Computed values

At the PBE level, ZnFeCo4S8 (F-43m, No. 216) (remark: another spin order may be lower) shows a total spin moment per formula unit of 3.96 μB.